First-principles data

According to r²SCAN, Ni4Cu2Zn3 (C2/m) has an electric field gradient (EFG) V_zz at copper nuclei of -2.37 ×10²¹ V/m², a η_Q(Cu) of 0.71, an absolute value of the nuclear quadrupole coupling constant of copper of 12.6 MHz and a highest nuclear quadrupole resonance frequency of copper of 6.80 MHz.
According to PBEsol+DMFT, rhombohedral vanadium(IV) sulfide (R-3m) (-1.6% biaxial strain in the (0001) plane) has a largest screened d-shell local moment in the paramagnetic phase of 0.338 Bohr magnetons, a largest unscreened (instantaneous) d-shell local moment of 1.812 Bohr magnetons and a quasiparticle mass enhancement of 1.339.
According to r2SCAN with HSE06 band edges, sulfur-site fluorine (F_S) in orthorhombic dysprosium zinc sulfide (Dy2ZnS4) (Pnma) (site 4c at 0.07 0.25 0.74, in the growth that favours it most) has a formation energy with the Fermi level at midgap of 0.80 eV.
According to r²SCAN, a monoclinic AgInSTe(010) slab (Cc) (4.3 Å film) has a calculated band-gap energy of 2.14 eV.
At the r2SCAN shifted to the HSE06 gap level, tetragonal KTeOF3 (P42/n) shows a lowest photon energy with direct absorption coefficient α_dir ≥ 1 μm⁻¹ of 5.93 eV, a calculated energy difference ΔE (absorption onset minus band gap) of 0.20 eV, a lowest photon energy with direct absorption coefficient α_dir ≥ 10 μm⁻¹ of 6.15 eV, a direct absorption coefficient at 589 nm of 0.00 per μm and a η_max of an ideal 0.5 μm thick solar cell (direct transitions only) of 0.0 %.
At the r²SCAN level, LiEuP4O12 (C2/c) (at 300 K) shows a κ_L of 2.7 W/m·K, a lattice thermal conductivity without isotope scattering of 2.7 W/m·K, a lattice contribution to the thermal conductivity with 100 nm grains of 2.0 W/m·K, a phonon thermal diffusivity of 1.3 mm²/s, a constant-volume volumetric heat capacity ρc_v of 2.08 MJ/(m³ K) and a heat-capacity-weighted phonon–phonon linewidth in per cent of frequency of 1.8.
According to r2SCAN+D4, orthorhombic Ge4S5 (Cmcm) has a compression modulus of 23 GPa.
At the HSE level, rhombohedral rubidium osmium fluoride (RbOsF6) (R-3) shows a lowest zone-center optical phonon frequency (negative if imaginary) of 29.65 cm-1.
According to r2SCAN+rVV10, monoclinic C5H4BrClCuN (P21/c) has a number of electrons in occupied 2p states per N atom of 3.2, a band center ε_2p − E_VBM of occupied N states of -5.92 eV, a number of electrons in occupied 1s states per H atom of 0.6, a band center ε_1s − E_VBM of occupied H states of -7.35 eV, a number of electrons in occupied 3d states per Cu atom of 9.8 and a band center ε_3d − E_VBM of occupied Cu states of -1.11 eV.
According to r²SCAN, cubic Cd4Be3Si3O12S (P-43n) (at 300 K) has a 100 × F_cubic/F_harmonic at classical thermal displacements of 14, a percentage contribution of four-phonon processes to the scattering of heat-carrying phonons of 8 and an off-diagonal contribution to lattice thermal conductivity in percent of 7.
At the r²SCAN level, orthorhombic intermetallic Ni2AuAl (Pmmn) shows an intraband plasma frequency of 4.83 eV, a Fermi-surface rms average of v_F of 5.23 ×10⁵ m/s, a bulk resistivity × electron mean free path of 11.5 ×10⁻¹⁶ Ω m², a lowest Drude plasma frequency of 4.37 eV, a maximum Drude plasma frequency of 5.15 eV and a ρλ along the most favorable axis of 9.87 ×10⁻¹⁶ Ω m².
According to r²SCAN, Y6C2PSe3 (C2/m) has an elastic tensor component C11 of 198 GPa, an elastic tensor component C12 of 37.1 GPa, an elastic tensor component C13 of 48.7 GPa, an elastic tensor component C22 of 184 GPa, an elastic tensor component C23 of 67.0 GPa and an elastic tensor component C33 of 172 GPa.
According to r2SCAN+rVV10 with HSE06 band edges, I4/mmm BaO2(001) on I-42d CuInS2(101), fit 3 has an E_v(BaO2) - E_v(CuInS2) of -0.901 eV and an E_c(BaO2) - E_c(CuInS2) of 1.77 eV.
At the HSE level, tetragonal K2ReCl4F2 (I4/mmm) shows a calculated E_g^dir of 2.86 eV.
At the r2SCAN with HSE06's shift level, amorphous Si-C (36 at.% C, balance Si, ρ = 2.618 g/cm³) (remark: a learned potential made the glass; this method failed a lab check: refractive index) shows a refractive index at a wavelength of 633 nm of 3.480.
According to HSE, monoclinic cesium lanthanum scandium selenide (Cs3La2ScSe6) (C2/m) has a calculated E_g^dir of 2.96 eV, a calculated E_g (with SOC) of 2.52 eV and a calculated min. direct gap (incl. SOC) of 2.92 eV.
According to r²SCAN, orthorhombic lithium lanthanum germanide (Li4La3Ge4) (Immm) has a number of electrons in occupied 4p states per Ge atom of 3.3 and a band center ε_4p − E_F of occupied Ge states of -1.37 eV.
At the r²SCAN level, Er6MnBi2 (P-62m) (remark: 4f levels left out) shows a calculated band-gap energy of 0.00 eV.
According to r2SCAN+rVV10, tetragonal AgPb4O4Cl (P4/n) has a band-gap shift per unit pressure of -129 meV/GPa, a calculated bandgap volume deformation potential α_V of 3.05 eV, a calculated hydrostatic deformation potential of the lowest direct gap (dE/d ln V) of -0.08 eV and a hydrostatic bulk modulus of 23.5 GPa.
According to r²SCAN, the (101) surface of BaAl2Ge2 (Pnma) (ending in Ba (out of BaAl) over Al and, on the other side, ending in Ge over Al (out of BaAl) and BaAl) has a surface energy averaged over both terminations of 0.82 J m⁻² and a mean tensile surface stress averaged over in-plane directions of 0.8 N/m.
According to r²SCAN, V2FeNi (P4/mmm) has a J_s of 0.42 T and a DOS spin polarization at E_F of 20 %.
According to derived from the RPA on the volume (on r2SCAN's orbitals), CuCdAlTe3 (Cm) has a density calculated in the random-phase approximation of 5.471 g/cm³.
According to LDA, tetragonal intermetallic TiRhNi2 (P4/mmm) has a calculated band-gap energy of 0.00 eV.
At the GGA-PBEsol level, VW (Pm-3m) shows a calculated band-gap energy of 0.00 eV.